Computed values

epsilon-silver vanadium oxide, gap: HSE06, wavelength: 589, thickness: 500 | r²SCAN+D4 | calculated Kane energy E$_P$ of the lowest direct interband transition: 0.09 eV
Al$_2$Au$_7$Cu$_2$ in #71 | r2SCAN meta-GGA | maximum ρλ over the transport axes: 14.6 ×10⁻¹⁶ Ω m²
LiPdAl2 in Fm-3m | r2SCAN meta-GGA | Pd 4d electron count per atom (filled states): 9.3 | occupied Pd 4d band center relative to the Fermi level: -4.34 eV | Al 3p electron count per atom (filled states): 2.4 | occupied Al 3p band center relative to the Fermi level: -3.52 eV
In$_4$CdAg$_3$ in #38, (211) face | r²SCAN+rVV10 | γ$_{surf}$: 0.60 J/m²
InZn$_2$AgTe$_4$ in #121, temperature: 900, bands: hse06, carriers: electrons, doping: 19 | perturbation theory (r²SCAN) | AMSET input high-frequency relative permittivity: 8.7
ordered MgSn$_{0.5}$Ge$_{0.5}$P$_2$ in #82, v$_{Mg}$ defect, site 2a at 0 0 0 | DD-RSH-CAM | E(2−/−) - E$_{VBM}$: 1.07 eV | E$_{CBM}$ - E(2−/−): 1.34 eV
Rb$_2$SBr$_4$ in #139 | DFT (PBEsol) (remark: doubtful: two programs disagree under PBEsol) | hole effective mass m$_h$* harmonically averaged over directions: 5.768 m0
C$_{14}$H$_{16}$N$_2$O$_2$S in #2 | r²SCAN+SOC | valence-band spin-splitting energy: 0.00 meV | k-linear spin-splitting coefficient of the valence band: 0.00 eV Å | conduction-band spin splitting Δ$_c$: 0.00 meV | spin-splitting parameter α of the conduction band: 0.00 eV Å
GaCo$_5$Mg$_2$B$_2$ in #127 | r2SCAN meta-GGA | maximum ρλ over the transport axes: 23.0 ×10⁻¹⁶ Ω m²
amorphous Ge$_{34}$Sb$_{13}$Te$_{23}$Se$_{30}$ (at.%) | r²SCAN with HSE06's shift (remark: a learned potential made the glass) | n(1550 nm): 3.933
Pt$_2$RbS$_3$ in #166, free holes | HSE06+SOC | thermopower at 600 K for a doping level of 1e+18 cm⁻³: 751 μV K⁻¹ | thermopower at 600 K for a doping level of 1e+19 cm⁻³: 553 μV K⁻¹ | thermopower at 600 K for a doping level of 1e+20 cm⁻³: 355 μV K⁻¹ | thermopower at 600 K for a doping level of 1e+21 cm⁻³: 158 μV K⁻¹
rhombohedral BTO | r2SCAN meta-GGA | hole effective mass in the Fröhlich model: 2.2 m0 | Fröhlich-model mass m* of conduction electrons: 1.6 m0
TiAg$_2$TeO$_6$ in #146, conduction-band electrons | r²SCAN+SOC | (PF/τ)_max (300 K, abs(S) ≥ 100 μV/K): 3.4 ×10¹⁰ W/(m K² s)
Mo4Co3 in Cmmm, neutral Mo-on-Co antisite, 28-atom cell | r2SCAN meta-GGA | D(E) averaged from about 0.4 eV below to about 0.4 eV above E$_F$: 1.002 states/eV per atom
Ni$_9$CrGe$_2$ in #123 | r2SCAN meta-GGA | size of the Ge NMR quadrupolar coupling C$_Q$: 1.60 MHz | max. NQR freq. (Ge): 0.266 MHz
Al$_7$Cu$_{16}$Er$_6$ in #225 | r2SCAN meta-GGA | single-crystal elastic constant C11: 187 GPa | single-crystal elastic constant C12: 66.0 GPa | single-crystal elastic constant C44: 63.3 GPa
AgCuB$_2$S$_4$ in #82, +2.4% biaxial strain in the (100) plane | PET-OMat-S+D3(BJ) (machine-learned potential) | minimum optical phonon frequency ω$_{min}$ at the Γ point (imaginary modes negative): 53.77 cm⁻¹
V6CrSi in Amm2 | r2SCAN meta-GGA | unscreened free-carrier plasma energy ħω_p: 3.79 eV | minimum unscreened ħω_p over polarizations: 2.92 eV | lowest bulk plasmon energy: 17.86 eV | plasmonic quality factor −ε$_1$/ε$_2$ at 633 nm: 0.03 | solar absorptance at zero transmittance: 38 % | visible light transmittance of a 10 nm film: 19 %
PtMoTi$_2$ in #123 | MS1 | D(E) averaged from about 0.2 eV below to about 0.2 eV above E$_F$: 0.730 states/eV per atom
YAgCs$_2$F$_6$ in #225 | r2SCAN meta-GGA | r2SCAN band gap without spin-orbit coupling: 3.89 eV
PtCoPr$_2$O$_6$ in #14 | r²SCAN+U shifted to the HSE06 gap | RI at 589 nm (almost normal to the bc plane): 2.40 | n (λ = 589 nm, E at 3° to c): 2.42 | b-axis refractive index at 589 nm: 2.45
Tl2Mn3Br8 in C2/m | r²SCAN+U+rVV10 | Tl 6s electron count per atom (filled states): 2.0 | VBM-referenced center of mass of the occupied Tl 6s partial DOS: -3.63 eV | Tl 6p electron count per atom (filled states): 0.8 | Mn 3d electron count per atom (filled states): 5.2 | VBM-referenced center of mass of the occupied Mn 3d partial DOS: -3.36 eV | Br 4p electron count per atom (filled states): 5.5
ordered BaMgSn$_{0.5}$Si$_{0.5}$ in #99 | r2SCAN meta-GGA | plasma frequency ω$_p$: 1.22 eV | Fermi-surface rms average of v$_F$: 4.46 ×10⁵ m/s | interconnect figure of merit ρλ: 156 ×10⁻¹⁶ Ω m² | smallest principal plasma frequency: 0.74 eV | highest plasma frequency ω$_p$ in any direction: 1.40 eV | electrical resistivity times electron mean free path (ρ·λ) for transport along the best axis: 125 ×10⁻¹⁶ Ω m²
Cd$_4$BeSSe$_4$ in #160, (11$\bar{2}$0) face, 6.2 Å film | HSE06 hybrid DFT | ⟨d$_{NN}$⟩: 2.443 angstrom | vertical distance between the film's topmost and bottommost nuclei: 4.708 angstrom | shortest interatomic distance d$_{min}$: 2.156 angstrom
ordered YSc$_{0.5}$In$_{0.5}$N$_2$ in #119 | HSE06 hybrid DFT | calculated smallest direct gap: 1.880 eV
GaAu$_6$Ca in #123 | r2SCAN meta-GGA | average Bader volume per Ca atom: 13.8 Å^3 | average Bader volume per Au atom: 22.6 Å^3 | average Bader volume per Ga atom: 12.5 Å^3
Sn$_2$AgAs$_3$ in #9, free holes | HSE06+SOC | maximum PF/τ at 300 K: 5.4 ×10¹⁰ W/(m K² s) | maximum PF/τ at 600 K: 15 ×10¹⁰ W/(m K² s) | maximum PF/τ at 900 K: 27 ×10¹⁰ W/(m K² s)
Al$_2$Ba$_2$Se$_5$ in #164 | SevenNet-l3i5+D3(BJ) (machine-learned potential) | minimum optical phonon frequency ω$_{min}$ at the Γ point (imaginary modes negative): 48.65 cm⁻¹
Ga$_4$Sc$_3$Ca in #123 | r2SCAN meta-GGA | ε$_2$ at 3 eV excluding the intraband (Drude) term: 15 | ε$_2$ at 5 eV excluding the intraband (Drude) term: 8.2
copper metasilicate (CuSiO$_3$) in #10 | r²SCAN+U+rVV10 | crystallographic density D$_x$: 3.90 g/cc | energy relative to competing phases: 54 meV/atom
Sc2CuAl3 in R-3m | r2SCAN meta-GGA | crystallographic density D$_x$: 3.806 g/cc | ⟨d$_{NN}$⟩: 2.734 angstrom | cell length a: 5.326 angstrom | unit-cell parameter c: 12.49 angstrom | ⟨d$_{NN}$⟩ (Cu site, 6-fold coordination): 2.588 angstrom
TlSeO4 in R32 | r²SCAN+SOC | valence-band spin-splitting energy: 0.00 meV | conduction-band spin splitting Δ$_c$: 0.00 meV